Within r2SCAN+rVV10, LaPtAs (space group I41md) is found to have a net magnetic moment μ of 0.00 μB/atom.